DFT results

Crystal  Space group  Method  Calculated band gap with SOC [eV]
Li4ThU3Se8  R-3m  r2SCAN meta-GGA  0.00
KIrSi  P4/nmm  HSE06 hybrid DFT  0.00
Y3AuAl2  P4/mmm  r2SCAN meta-GGA  0.00
BaPtSn  P213  r2SCAN meta-GGA  0.00